DFT results

According to r²SCAN, CoFe2 [Cmmm] has a S_vib at 50 K of 2.1 J/(mol K), a S_vib at 100 K of 15.0 J/(mol K), a S_vib at 200 K of 47.4 J/(mol K), a S_vib at 298 K of 72.9 J/(mol K), a S_vib at 600 K of 122.1 J/(mol K) and a S_vib at 1000 K of 159.9 J/(mol K).

According to r²SCAN, Ru5ScY4 [P4/mmm] has an E above hull of 46 meV atom⁻¹, a crystal binding energy relative to isolated atoms of 5.52 eV atom⁻¹, an electronic density of states at the Fermi level N(E_F) of 0.69 per eV per atom, an unenhanced Sommerfeld coefficient γ of 16.2 mJ/(mol K²) and a ρ of 7.98 g/cc.

According to PBEsol+DMFT, NiPtIrTa [Pmmm] has a γ_el of 2.224 mJ/(mol K²).

At the r²SCAN+rVV10 level, 86GeO2–14TiO2 glass (mol%) (remark: a learned potential made the glass) shows a S_vib(300 K) of 2.33 k_B per atom and an E_ZPE of 78.6 meV atom⁻¹.

According to r²SCAN, Zr4AlSnC2 [P-6m2] has an E above hull of 33 meV atom⁻¹, a crystal binding energy relative to isolated atoms of 6.42 eV atom⁻¹, an electronic density of states at the Fermi level N(E_F) of 0.31 per eV per atom, an unenhanced Sommerfeld coefficient γ of 5.92 mJ/(mol K²), a ρ of 6.26 g/cc and a formation energy with SOC of -0.817 eV atom⁻¹.

At the r²SCAN, harmonic, at constant volume level, inverse perovskite PbYb3O shows a molar heat capacity at constant volume at 298 K (harmonic, r²SCAN) of 119.0 J/(mol K).

According to r²SCAN+U, perovskite FeNaF3 has a S_vib at 50 K of 10.0 J/(mol K), a S_vib at 100 K of 37.5 J/(mol K), a S_vib at 200 K of 92.0 J/(mol K), a S_vib at 298 K of 133.5 J/(mol K), a S_vib at 600 K of 215.0 J/(mol K) and a S_vib at 1000 K of 277.5 J/(mol K).

At the r²SCAN level, Ir2Ta9S6 [P-62m] shows an E above hull of 77 meV atom⁻¹, a crystal binding energy relative to isolated atoms of 6.96 eV atom⁻¹, an electronic density of states at the Fermi level N(E_F) of 0.35 per eV per atom, an unenhanced Sommerfeld coefficient γ of 13.9 mJ/(mol K²), a ρ of 11.47 g/cc and a formation energy with SOC of -0.873 eV atom⁻¹.

At the r²SCAN level, Al3Pt2La5 [Cmcm] shows an E above hull of 47 meV atom⁻¹, a crystal binding energy relative to isolated atoms of 4.93 eV atom⁻¹, an electronic density of states at the Fermi level N(E_F) of 0.80 per eV per atom, an unenhanced Sommerfeld coefficient γ of 18.9 mJ/(mol K²), a ρ of 7.10 g/cc and a formation energy with SOC of -0.747 eV atom⁻¹.

According to r²SCAN+rVV10, BiCoY3 [P21/m] has an E above hull of 37 meV atom⁻¹, a crystal binding energy relative to isolated atoms of 4.61 eV atom⁻¹, an electronic density of states at the Fermi level N(E_F) of 0.72 per eV per atom, an unenhanced Sommerfeld coefficient γ of 8.45 mJ/(mol K²), a ρ of 6.86 g/cc and a formation energy with SOC of -0.486 eV atom⁻¹.

At the r²SCAN level, GaCu2Y3 [P4/mmm] shows an E above hull of 51 meV atom⁻¹, a crystal binding energy relative to isolated atoms of 4.20 eV atom⁻¹, an electronic density of states at the Fermi level N(E_F) of 0.63 per eV per atom, an unenhanced Sommerfeld coefficient γ of 8.94 mJ/(mol K²) and a ρ of 5.98 g/cc.

At the r²SCAN level, Zn3AgSc4 [P4/mmm] shows an E above hull of 0.0 meV atom⁻¹, a crystal binding energy relative to isolated atoms of 3.30 eV atom⁻¹, an electronic density of states at the Fermi level N(E_F) of 0.73 per eV per atom, an unenhanced Sommerfeld coefficient γ of 13.84 mJ/(mol K²) and a ρ of 5.33 g/cc.

At the r²SCAN level, Ni5Fe [Amm2] shows an E above hull of 63 meV atom⁻¹, a crystal binding energy relative to isolated atoms of 4.68 eV atom⁻¹, an electronic density of states at the Fermi level N(E_F) of 1.05 per eV per atom, an unenhanced Sommerfeld coefficient γ of 14.94 mJ/(mol K²) and a ρ of 9.01 g/cc.

At the PBEsol+DMFT level, MoZrN2 [Pmmn] shows a γ_el of 6.952 mJ/(mol K²).

According to r²SCAN+rVV10, Ac4SbBr5 [C2/m] has an E above hull of 127 meV atom⁻¹, a crystal binding energy relative to isolated atoms of 4.33 eV atom⁻¹, an electronic density of states at the Fermi level N(E_F) of 0.29 per eV per atom, an unenhanced Sommerfeld coefficient γ of 6.9 mJ/(mol K²), a ρ of 6.32 g/cc and a formation energy with SOC of -1.759 eV atom⁻¹.

According to r²SCAN, GaMg4Ba5 [P4/mmm] has an E above hull of 50 meV atom⁻¹, a crystal binding energy relative to isolated atoms of 2.10 eV atom⁻¹, an electronic density of states at the Fermi level N(E_F) of 0.75 per eV per atom, an unenhanced Sommerfeld coefficient γ of 17.7 mJ/(mol K²) and a ρ of 3.54 g/cc.

According to PBEsol, AlN [Fm-3m] has a coefficient of linear expansion at 300 K averaged over the three principal axes of 6.933 ×10⁻⁶ K⁻¹, a Gruneisen gamma at 300 K of 1.692, a molar heat capacity at constant pressure and 300 K of 32.60 J/(mol K) and an entropy at 298.15 K of 20.74 J/(mol K). When AlN (P63mc) is measured, the linear thermal expansion coefficient is 4.4 10⁻⁶/K (ceramic, approximate), the heat capacity is 30 J/(mol K) (298 K) and the standard entropy is 20.2 J/(mol K) (single crystal, 298 K).

At the r²SCAN level, Pd2Ag2Ga7 [C2/m] shows an E above hull of 85 meV atom⁻¹, a crystal binding energy relative to isolated atoms of 3.25 eV atom⁻¹, an electronic density of states at the Fermi level N(E_F) of 0.27 per eV per atom, an unenhanced Sommerfeld coefficient γ of 7.0 mJ/(mol K²) and a ρ of 8.39 g/cc.

At the r²SCAN level, TaTi3N [C2/m] shows an E above hull of 82 meV atom⁻¹, a crystal binding energy relative to isolated atoms of 6.15 eV atom⁻¹, an electronic density of states at the Fermi level N(E_F) of 0.62 per eV per atom, an unenhanced Sommerfeld coefficient γ of 7.35 mJ/(mol K²), a ρ of 7.66 g/cc and a formation energy with SOC of -0.798 eV atom⁻¹.

At the r²SCAN+rVV10 level, C glass (ρ = 2.3 g/cm³) (remark: a learned potential made the glass) shows a S_vib(300 K) of 0.687 k_B per atom and an E_ZPE of 162 meV atom⁻¹.

At the PBEsol+DMFT level, Zn2Ir4NbHf [P4/mmm] shows a γ_el of 5.504 mJ/(mol K²).

According to r²SCAN, Pt6Mn5Sc [Cmmm] has an E above hull of 21 meV atom⁻¹, a crystal binding energy relative to isolated atoms of 5.36 eV atom⁻¹, an electronic density of states at the Fermi level N(E_F) of 0.25 per eV per atom, an unenhanced Sommerfeld coefficient γ of 7.1 mJ/(mol K²), a ρ of 13.6 g/cc and a formation energy with SOC of -0.813 eV atom⁻¹.

According to r²SCAN, CaSeO3 [Pnma] has a S_vib at 50 K of 8.0 J/(mol K), a S_vib at 100 K of 29.5 J/(mol K), a S_vib at 200 K of 73.5 J/(mol K), a S_vib at 298 K of 109.0 J/(mol K), a S_vib at 600 K of 184.0 J/(mol K) and a S_vib at 1000 K of 245.0 J/(mol K).

According to PBEsol+DMFT, the (100) surface of RuIr3Co [C2/m] (9.7 Å film) has a γ_el of 28.120 mJ/(mol K²).

At the PBEsol+DMFT level, Co2NiGeSi2 [P4mm] (in the unit cell of RuCo2GeSi2) shows a γ_el of 13.206 mJ/(mol K²).

According to r²SCAN, MgCuAgF6 [P-31c] has a heat capacity C_v at 50 K of 38.7 J/(mol K), a heat capacity C_v at 100 K of 92.7 J/(mol K), a heat capacity C_v at 200 K of 162.9 J/(mol K), a heat capacity C_v at 298 K of 191.7 J/(mol K), a heat capacity C_v at 600 K of 215.1 J/(mol K) and a heat capacity C_v at 1000 K of 221.4 J/(mol K).

According to r²SCAN, Cr2PrSi2C [P4/mmm] has a S_vib at 50 K of 6.0 J/(mol K), a S_vib at 100 K of 30.0 J/(mol K), a S_vib at 200 K of 86.4 J/(mol K), a S_vib at 298 K of 133.2 J/(mol K), a S_vib at 600 K of 228.6 J/(mol K) and a S_vib at 1000 K of 302.4 J/(mol K).

According to PBEsol+DMFT, Au2Mo [Immm] has a γ_el of 12.915 mJ/(mol K²).

At the PBEsol+DMFT level, AlRh2W [P4/mmm] shows a γ_el of 2.580 mJ/(mol K²).

According to PBEsol+DMFT, NiPt3Co2 [P1] has a γ_el of 129.84 mJ/(mol K²).

At the r²SCAN level, Y2IrPd [P4/mmm] shows an E above hull of 29 meV atom⁻¹, a crystal binding energy relative to isolated atoms of 5.76 eV atom⁻¹, an electronic density of states at the Fermi level N(E_F) of 0.63 per eV per atom, an unenhanced Sommerfeld coefficient γ of 5.96 mJ/(mol K²), a ρ of 9.55 g/cc and a formation energy with SOC of -0.880 eV atom⁻¹.

According to r²SCAN, Hf2Sn [I4/mmm] has a lowest optical-branch frequency at the BZ center (negative for an imaginary mode) of 146.3 cm^-1, a coefficient of linear expansion at 300 K averaged over the three principal axes of 8.433 ×10⁻⁶ K⁻¹, a CTE perpendicular to c at 300 K of 5.491 ×10⁻⁶ K⁻¹, an α_c at 300 K of 14.32 ×10⁻⁶ K⁻¹, a Gruneisen gamma at 300 K of 1.626 and a molar heat capacity at constant pressure and 300 K of 74.43 J/(mol K).